Simulation summary

r2SCAN+U predicts that trigonal LaCr(PO₄)₂ (P3̄) has a maximum phonon wavenumber of 1185 cm⁻¹, a zone-center wavenumber νLO of the highest longitudinal mode of 1152 cm⁻¹, a first moment of the normalized phonon density of states of 488 cm⁻¹, a θD (from mean phonon frequency) of 936 K, a maximum phonon gap width Δω_max of 344 cm⁻¹ and an energy of zero-point lattice vibrations of 90.8 meV/atom. r²SCAN predicts that hexagonal La₄MnOS₆ (P6₃mc) has a maximum phonon wavenumber of 401 cm⁻¹, a zone-center wavenumber νLO of the highest longitudinal mode of 396 cm⁻¹, a first moment of the normalized phonon density of states of 181 cm⁻¹, a θD (from mean phonon frequency) of 347 K, a maximum phonon gap width Δω_max of 52 cm⁻¹ and an energy of zero-point lattice vibrations of 33.6 meV/atom. r2SCAN+rVV10 gives monoclinic Ba₃Si₂As₄ (C2/c) a maximum phonon wavenumber of 448 cm⁻¹, a first moment of the normalized phonon density of states of 159 cm⁻¹, a θD (from mean phonon frequency) of 305 K, a maximum phonon gap width Δω_max of 63 cm⁻¹, an energy of zero-point lattice vibrations of 29.6 meV/atom and a cv at 298 K of 0.274 kJ/(kg K). r²SCAN predicts that double perovskite NaBa₂IO₆ has a maximum phonon wavenumber of 736 cm⁻¹, a zone-center wavenumber νLO of the highest longitudinal mode of 734 cm⁻¹, a first moment of the normalized phonon density of states of 319 cm⁻¹, a θD (from mean phonon frequency) of 611 K, a maximum phonon gap width Δω_max of 143 cm⁻¹ and an energy of zero-point lattice vibrations of 59.3 meV/atom.